When HfMoC in P31m is calculated with PBEsol, the volume of the unit cell is 123.5 Å³ and the number of formula units Z is 3. When RaNb2O6 in Pbam is calculated with r2SCAN, the volume of the unit cell is 256.7 Å³ and the number of atoms in the cell is 18. When SrSn3Se4 in Pm-3m is calculated with r2SCAN, the volume of the unit cell (Z = 1) is 226.7 Å³ and the volume per atom is 28.33 Å³. When MoSiO4 in Cmmm is calculated with SevenNet-0 (machine-learned potential), the volume of the unit cell is 117.7 Å³ and the number of atoms in the cell is 12. We ran r2SCAN+rVV10 on ZnCd4HgTe2Se4 in C2 and found that its volume of the unit cell is 703.2 Å³ and its number of atoms in the cell is 24. We ran GAM on TlCr2 in I4/mmm and found that its volume of the unit cell (6 atoms) is 91.46 Å³. We ran r2SCAN on AuCuLa in P-6m2 and found that its volume of the unit cell (3 atoms) is 67.74 Å³. When Zn3AgKSO3 in Cm is calculated with SevenNet-0 (machine-learned potential), the volume of the unit cell (Z = 2) is 302.3 Å³ and the volume per atom is 16.79 Å³. When BiY3O6 in R-3 is calculated with r2SCAN+rVV10, the volume of the unit cell (hexagonal axes, Z = 24) is 3706 Å³. We ran r2SCAN on NaGeIO6 in P312 and found that its volume of the unit cell (9 atoms) is 112.1 Å³ and its volume per atom is 12.46 Å³. When Co8Mo3Ti in P-4m2 is calculated with MACE-MPA-0 (machine-learned potential), the volume of the unit cell (Z = 1) is 146.3 Å³. When ordered HfTa0.5Nb0.5Te4 in C2/m is calculated with rev-vdW-DF2, the volume of the unit cell (24 atoms) is 669.2 Å³ and the volume per atom is 27.88 Å³. When 2H-AgCoO2 in P63/mmc is calculated with MACE-MPA-0 (machine-learned potential), the volume of the unit cell (8 atoms) is 92.08 Å³. We ran PBEsol on zinc-blende SnC in F-43m and found that its volume of the unit cell (Z = 4) is 127.6 Å³. We ran PET-OMat-S (machine-learned potential) on WMoCuAl5 in P4/mmm and found that its volume of the unit cell is 118.2 Å³ and its number of atoms in the cell is 8. We ran r2SCAN on NiLaSi in P2_13 and found that its volume of the unit cell (12 atoms) is 241.4 Å³ and its volume per atom is 20.12 Å³. When GaCu2BSe4 in I-4 is calculated with r2SCAN+rVV10, the volume of the unit cell (Z = 2) is 304.8 Å³. When CaCo5O10 in C2/c is calculated with r2SCAN+U, the volume of the unit cell (Z = 4) is 745.6 Å³ and the volume per atom is 11.65 Å³. When AgCuF6 in C2 is calculated with PBEsol, the volume of the unit cell (Z = 2) is 193.3 Å³ and the volume per atom is 12.08 Å³. When ordered Sn0.5Ge0.5O2 in Cmmm is calculated with LDA, the volume of the unit cell (12 atoms) is 125.7 Å³. We ran SCAN on rock-salt NbC in Fm-3m and found that its volume of the unit cell (8 atoms) is 91.05 Å³ and its volume per atom is 11.38 Å³. When MgBaTe2 in Pnma is calculated with r2SCAN, the volume of the unit cell (16 atoms) is 567.7 Å³. When Al2GaSbP2 in Cm is calculated with PBEsol, the volume of the unit cell (Z = 2) is 274.0 Å³ and the volume per atom is 22.84 Å³. When Si2CGe in Pm is calculated with PET-OMat-S (machine-learned potential), the volume of the unit cell (Z = 2) is 125.5 Å³. When YAuIn in P-62m is calculated with PET-MAD-S 1.6 (machine-learned potential), the volume of the unit cell (9 atoms) is 205.5 Å³. We ran r2SCAN on Hf2Fe2Ir2InGa in P-4m2 and found that its volume of the unit cell is 243.4 Å³, its number of formula units Z is 2 and its volume per atom is 15.21 Å³. We ran PET-OMAD-S (machine-learned potential) on In in Pm-3m and found that its volume of the unit cell is 27.40 Å³ and its number of atoms in the cell is 1. We ran PBEsol on PdK2F3Br in Amm2 and found that its volume of the unit cell is 280.1 Å³ and its number of atoms in the cell is 14. We ran HSE06 on Pb3SSe2 in I4/mmm and found that its volume of the unit cell (Z = 2) is 341.7 Å³. We ran r2SCAN+rVV10 on ReTaS2I2 in Imm2 and found that its volume of the unit cell is 563.8 Å³, its number of formula units Z is 4 and its volume per atom is 23.49 Å³. When InTl2LiCl6 in Fm-3m is calculated with r2SCAN+rVV10, the volume of the unit cell (40 atoms) is 995.6 Å³. When InTlNa2I4 in P2/m is calculated with PBEsol, the volume of the unit cell is 293.7 Å³ and the number of formula units Z is 1.